{"compound": "MnF2", "space_group": "Pbcn", "method": "r2SCAN+U shifted to the HSE06 gap", "photon energy at which the direct absorption coefficient reaches 1 μm⁻¹ [eV]": 5.65, "calculated optical absorption onset relative to E_g [eV]": 0.79, "photon energy at which the direct absorption coefficient reaches 10 μm⁻¹ [eV]": 6.86, "α_direct at λ = 589 nm [per μm]": 0.00, "limiting efficiency of a 0.5-micrometre-thick solar cell based on the direct absorption spectrum [%]": 0.0}
{"compound": "AlIn2O6Sc", "space_group": "R3, rhombohedral", "method": "r2SCAN shifted to the HSE06 gap", "photon energy at which the direct absorption coefficient reaches 1 μm⁻¹ [eV]": 4.42, "calculated optical absorption onset relative to E_g [eV]": 0.20, "photon energy at which the direct absorption coefficient reaches 10 μm⁻¹ [eV]": 5.13, "α_direct at λ = 589 nm [per μm]": 0.00, "limiting efficiency of a 0.5-micrometre-thick solar cell based on the direct absorption spectrum [%]": 0.0}
{"compound": "C14H12N4O3", "space_group": "P-1, triclinic", "method": "r2SCAN+rVV10 shifted to the HSE06 gap", "photon energy at which the direct absorption coefficient reaches 1 μm⁻¹ [eV]": 4.10, "calculated optical absorption onset relative to E_g [eV]": 0.03, "photon energy at which the direct absorption coefficient reaches 10 μm⁻¹ [eV]": 4.23, "α_direct at λ = 589 nm [per μm]": 0.00, "limiting efficiency of a 0.5-micrometre-thick solar cell based on the direct absorption spectrum [%]": 0.0}
{"compound": "BaCdOS", "space_group": "P63mc, hexagonal", "method": "r2SCAN shifted to the HSE06 gap", "photon energy at which the direct absorption coefficient reaches 1 μm⁻¹ [eV]": 3.07, "calculated optical absorption onset relative to E_g [eV]": 0.04, "photon energy at which the direct absorption coefficient reaches 10 μm⁻¹ [eV]": 3.74, "α_direct at λ = 589 nm [per μm]": 0.00, "limiting efficiency of a 0.5-micrometre-thick solar cell based on the direct absorption spectrum [%]": 3.8}
{"compound": "Cs2F8KPb", "space_group": "P2/m, monoclinic", "method": "r2SCAN shifted to the HSE06 gap", "photon energy at which the direct absorption coefficient reaches 1 μm⁻¹ [eV]": 4.15, "calculated optical absorption onset relative to E_g [eV]": 0.05, "photon energy at which the direct absorption coefficient reaches 10 μm⁻¹ [eV]": 4.99, "α_direct at λ = 589 nm [per μm]": 0.00, "limiting efficiency of a 0.5-micrometre-thick solar cell based on the direct absorption spectrum [%]": 0.0}
{"compound": "C14H8N2", "space_group": "P21/c, monoclinic", "method": "r2SCAN+rVV10 shifted to the HSE06 gap", "photon energy at which the direct absorption coefficient reaches 1 μm⁻¹ [eV]": 3.06, "calculated optical absorption onset relative to E_g [eV]": 0.21, "photon energy at which the direct absorption coefficient reaches 10 μm⁻¹ [eV]": 3.11, "α_direct at λ = 589 nm [per μm]": 0.00, "limiting efficiency of a 0.5-micrometre-thick solar cell based on the direct absorption spectrum [%]": 3.6}
{"compound": "K3MnO3Se", "space_group": "R3c, rhombohedral", "method": "r2SCAN shifted to the HSE06 gap", "photon energy at which the direct absorption coefficient reaches 1 μm⁻¹ [eV]": 2.97, "calculated optical absorption onset relative to E_g [eV]": 0.00, "photon energy at which the direct absorption coefficient reaches 10 μm⁻¹ [eV]": 3.02, "α_direct at λ = 589 nm [per μm]": 0.00, "limiting efficiency of a 0.5-micrometre-thick solar cell based on the direct absorption spectrum [%]": 3.8}
{"compound": "Al2O3", "space_group": "P21/c, monoclinic", "method": "r2SCAN shifted to the HSE06 gap", "photon energy at which the direct absorption coefficient reaches 1 μm⁻¹ [eV]": 6.57, "calculated optical absorption onset relative to E_g [eV]": 0.19, "photon energy at which the direct absorption coefficient reaches 10 μm⁻¹ [eV]": 7.59, "α_direct at λ = 589 nm [per μm]": 0.00, "limiting efficiency of a 0.5-micrometre-thick solar cell based on the direct absorption spectrum [%]": 0.0}
{"compound": "C13H15N3O3", "space_group": "Cc, monoclinic", "method": "r2SCAN+rVV10 shifted to the HSE06 gap", "photon energy at which the direct absorption coefficient reaches 1 μm⁻¹ [eV]": 4.29, "calculated optical absorption onset relative to E_g [eV]": 0.01, "photon energy at which the direct absorption coefficient reaches 10 μm⁻¹ [eV]": 4.33, "α_direct at λ = 589 nm [per μm]": 0.00, "limiting efficiency of a 0.5-micrometre-thick solar cell based on the direct absorption spectrum [%]": 0.0}
{"compound": "ZnMn3O7", "space_group": "R-3", "method": "r2SCAN+U+rVV10 shifted to the HSE06 gap", "photon energy at which the direct absorption coefficient reaches 1 μm⁻¹ [eV]": 3.54, "calculated optical absorption onset relative to E_g [eV]": 0.15, "photon energy at which the direct absorption coefficient reaches 10 μm⁻¹ [eV]": 3.84, "α_direct at λ = 589 nm [per μm]": 0.00, "limiting efficiency of a 0.5-micrometre-thick solar cell based on the direct absorption spectrum [%]": 1.1}
{"compound": "Cl4Gd2Se", "space_group": "C2/c, monoclinic", "method": "r2SCAN shifted to the HSE06 gap", "photon energy at which the direct absorption coefficient reaches 1 μm⁻¹ [eV]": 4.05, "calculated optical absorption onset relative to E_g [eV]": 0.04, "photon energy at which the direct absorption coefficient reaches 10 μm⁻¹ [eV]": 4.43, "α_direct at λ = 589 nm [per μm]": 0.00, "limiting efficiency of a 0.5-micrometre-thick solar cell based on the direct absorption spectrum [%]": 0.0}
{"compound": "O8P2PdSr", "space_group": "C2/c, monoclinic", "method": "r2SCAN shifted to the HSE06 gap", "photon energy at which the direct absorption coefficient reaches 1 μm⁻¹ [eV]": 3.08, "calculated optical absorption onset relative to E_g [eV]": 0.49, "photon energy at which the direct absorption coefficient reaches 10 μm⁻¹ [eV]": 3.63, "α_direct at λ = 589 nm [per μm]": 0.00, "limiting efficiency of a 0.5-micrometre-thick solar cell based on the direct absorption spectrum [%]": 3.1}